Computed values

CoAl5Te3O18 [Cmm2, No. 35], temperature: 300 / r2SCAN / LTC in the direction of easiest heat flow at 300 K from the phonon Boltzmann equation at the r2SCAN level 29.26 W/mK / κL (avg., isotopically pure, 300 K, r2SCAN-BTE) 29.43 W/mK / four-phonon contribution to the total scattering rate of heat-carrying phonons at 300 K (BTE, r2SCAN) 1.6 % / MFP below which phonons contribute 50% of κ_lat at 300 K (r²SCAN, BTE) 115.4 nm / aa component of the lattice thermal conductivity tensor at 300 K (BTE with r2SCAN force constants) 29.17 W/mK / κL along b at 300 K (r2SCAN, phonon BTE) 27.16 W/mK
BaLa2PtO5 [P4/mbm, No. 127] / r2SCAN / LTC in the direction of easiest heat flow at 300 K from the phonon Boltzmann equation at the r2SCAN level 2.76 W/mK
GaSe [P-6m2] / r2SCAN+rVV10 / LTC in the direction of easiest heat flow at 300 K from the phonon Boltzmann equation at the r2SCAN level 25.70 W/mK
chalcopyrite LiAlTe2 / r2SCAN / LTC in the direction of easiest heat flow at 300 K from the phonon Boltzmann equation at the r2SCAN level 8.56 W/mK / lattice thermal conductivity enhancement on isotopic purification at 300 K (r2SCAN) 4.31 %